| Crystal | Space group | System | Theory | Spectral weight on magnetic ions normalised to the total at the poorer edge of the DMFT energy gap, assigned 0 if there is no gap or a broad band sets it [%] | Electronic heat capacity coefficient by DMFT [mJ/(mol K²)] |
|---|---|---|---|---|---|
| cubic Ti$_{3}$Sb | Pm$\bar{3}$n, cubic | double counting: fixed, kelvin: 600 | PBEsol+DMFT at 600 K with a fixed double counting | 0.0 | 23.2 |
| LaTiO3 | R-3c | double counting: following, kelvin: 600 | PBEsol+DMFT at 600 K | 0.0 | 19.5 |